Simulation summary

Ac$_{3}$K$_{4}$PaS$_{8}$ in R$\bar{3}$m, rhombohedral / r²SCAN+rVV10 / magnitude of the spin contribution to the protactinium magnetic moment in the presence of SOC 1.16 μ_B
Rb2MnU3O12 in R-3m / r²SCAN+U / magnitude of the spin contribution to the manganese magnetic moment in the presence of SOC 2.59 μ_B
Sr2NiReO6 in I4/m / r2SCAN / magnitude of the spin contribution to the nickel magnetic moment in the presence of SOC 1.67 μ_B / magnitude of the spin contribution to the rhenium magnetic moment in the presence of SOC 0.42 μ_B / total m$_{s}$ (with SOC) 2.92 μB per formula unit
Pt$_{3}$Si$_{4}$VY$_{2}$ in P$\bar{4}$m2, tetragonal / r2SCAN / magnitude of the spin contribution to the vanadium magnetic moment in the presence of SOC 1.84 μ_B
Pd4Pt2Au in C2/m / r2SCAN / magnitude of the spin contribution to the palladium magnetic moment in the presence of SOC 0.00 μ_B / magnitude of the spin contribution to the platinum magnetic moment in the presence of SOC 0.00 μ_B / total m$_{s}$ (with SOC) 0.00 μB per formula unit
AgF$_{7}$Ir in Pnma, orthorhombic / r2SCAN / magnitude of the spin contribution to the silver magnetic moment in the presence of SOC 0.33 μ_B / magnitude of the spin contribution to the iridium magnetic moment in the presence of SOC 0.83 μ_B
K4Ce3ThSe8 in R-3m / r²SCAN+rVV10 / magnitude of the spin contribution to the cerium magnetic moment in the presence of SOC 1.10 μ_B / total m$_{s}$ (with SOC) 3.83 μB per formula unit
AcNp$_{2}$O$_{9}$Rb$_{3}$ in P$\bar{3}$m1, trigonal / r2SCAN / magnitude of the spin contribution to the neptunium magnetic moment in the presence of SOC 0.97 μ_B
Hf$_{3}$Se$_{8}$V in R$\bar{3}$m, rhombohedral / r²SCAN+rVV10 / magnitude of the spin contribution to the vanadium magnetic moment in the presence of SOC 1.43 μ_B / total m$_{s}$ (with SOC) 1.19 μB per formula unit
Co$_{8}$HfZr$_{3}$ in R3m, rhombohedral / r2SCAN / magnitude of the spin contribution to the hafnium magnetic moment in the presence of SOC 0.29 μ_B / magnitude of the spin contribution to the zirconium magnetic moment in the presence of SOC 0.34 μ_B / magnitude of the spin contribution to the cobalt magnetic moment in the presence of SOC 1.37 μ_B / total m$_{s}$ (with SOC) 8.04 μB per formula unit
IrLaO$_{6}$Sr$_{2}$ in R$\bar{3}$, rhombohedral / r2SCAN / magnitude of the spin contribution to the iridium magnetic moment in the presence of SOC 0.76 μ_B / total m$_{s}$ (with SOC) 1.74 μB per formula unit
AcCr$_{4}$Se$_{8}$ in R$\bar{3}$m, rhombohedral / r²SCAN+rVV10 / magnitude of the spin contribution to the chromium magnetic moment in the presence of SOC 2.88 μ_B / magnitude of the spin contribution to the selenium magnetic moment in the presence of SOC 0.14 μ_B / total m$_{s}$ (with SOC) 11.16 μB per formula unit
O$_{5}$Pu$_{2}$Se$_{2}$Ti$_{2}$ in I4/mmm, tetragonal / r2SCAN / magnitude of the spin contribution to the plutonium magnetic moment in the presence of SOC 4.18 μ_B / magnitude of the spin contribution to the titanium magnetic moment in the presence of SOC 0.15 μ_B / total m$_{s}$ (with SOC) 9.75 μB per formula unit
bismuth cobaltate in Pnma, orthorhombic / r²SCAN+U / magnitude of the spin contribution to the cobalt magnetic moment in the presence of SOC 2.89 μ_B
HO$_{6}$OsSr$_{2}$ in P1, triclinic / r2SCAN / magnitude of the spin contribution to the osmium magnetic moment in the presence of SOC 0.34 μ_B
EuH$_{6}$Pt$_{2}$ in P4/mmm, tetragonal / r2SCAN / magnitude of the spin contribution to the europium magnetic moment in the presence of SOC 6.58 μ_B
BrCr$_{2}$ISe$_{2}$ in Pmm2, orthorhombic / r²SCAN+rVV10 / magnitude of the spin contribution to the chromium magnetic moment in the presence of SOC 2.92 μ_B / magnitude of the spin contribution to the selenium magnetic moment in the presence of SOC 0.15 μ_B / total m$_{s}$ (with SOC) 6.01 μB per formula unit
ScHfCr4 in F222 / r2SCAN / magnitude of the spin contribution to the chromium magnetic moment in the presence of SOC 2.88 μ_B
CaPuBr6 in R-3 / r²SCAN+U / magnitude of the spin contribution to the plutonium magnetic moment in the presence of SOC 3.85 μ_B / total m$_{s}$ (with SOC) 3.86 μB per formula unit
AuF$_{6}$Rh in R$\bar{3}$, rhombohedral / r2SCAN / magnitude of the spin contribution to the gold magnetic moment in the presence of SOC 0.80 μ_B / magnitude of the spin contribution to the rhodium magnetic moment in the presence of SOC 0.31 μ_B / total m$_{s}$ (with SOC) 1.93 μB per formula unit
NiO$_{6}$Sr$_{2}$U in P2$_{1}$/c, monoclinic / r²SCAN+U / magnitude of the spin contribution to the nickel magnetic moment in the presence of SOC 1.69 μ_B
NbNi$_{4}$Pt in F$\bar{4}$3m, cubic / r2SCAN / magnitude of the spin contribution to the nickel magnetic moment in the presence of SOC 0.31 μ_B / total m$_{s}$ (with SOC) 1.02 μB per formula unit
CuO$_{8}$P$_{2}$Te in P2$_{1}$/m, monoclinic / r2SCAN / magnitude of the spin contribution to the copper magnetic moment in the presence of SOC 0.70 μ_B
C15 Ir$_{2}$Yb / r2SCAN / magnitude of the spin contribution to the ytterbium magnetic moment in the presence of SOC 0.23 μ_B